Calculated properties

Formula & Symmetry & Method & Result \\
\hline
monoclinic Cd$_3$TeO$_6$ & - & DFT-PBE & cell volume V 262.2 Å³; number of formula units Z 2 \\
Cs$_2$Pb$_2$Cl$_3$Br$_3$ & Pmm2, #25 & DFT-PBEsol & unit-cell volume 380.9 Å³; number of formula units Z 1 \\
YRu$_3$AlSn & P$\bar{6}$m2, #187 & DFT-PBEsol & volume of the unit cell (Z = 1) 107.0 Å³; volume per atom 17.84 Å³ \\
Cu2CdSnTe3S & Cm & r2SCAN+rVV10 & unit cell volume (16 atoms) 436.8 Å³ \\
CrC$_{16}$S$_7$F$_{48}$ & P1, #1 & r2SCAN+rVV10 & volume of the conventional unit cell 936.7 Å³; number of formula units Z 1 \\
RbCu$_2$VS$_4$ & Ama2, #40 & AM05 & unit cell volume (Z = 4) 735.7 Å³; volume per atom 22.99 Å³ \\
KI & Fm$\bar{3}$m, #225 & LAK & cell volume V (8 atoms) 352.0 Å³ \\
TaHS$_2$ & R3m, #160 & r2SCAN+rVV10 & unit cell volume (hexagonal axes, 12 atoms) 181.9 Å³ \\